First-principles data

Sn3GeSi6 (space group R3m) by PBEsol => unit cell volume (hexagonal axes, 30 atoms) 729.4 Å³, volume per atom 24.31 Å³
PoGa2S4 (space group I4/m) by optB88-vdW => cell volume V (14 atoms) 337.9 Å³